MnIr2 in Cmmm, orthorhombic by DFT-r2SCAN -> cell volume 166.8 Å³, number of atoms in the cell 12
InGaSb2N4 in Pm, monoclinic by DFT (LDA) -> cell volume V 128.5 Å³, number of formula units Z 1, volume per atom 16.06 Å³
K2PdSSe in Cm by DFT-PBEsol -> unit-cell volume 995.7 Å³, number of atoms in the cell 40
BaCdO2 in R-3m, rhombohedral by DFT-r2SCAN -> cell volume V (hexagonal axes, Z = 3) 198.9 Å³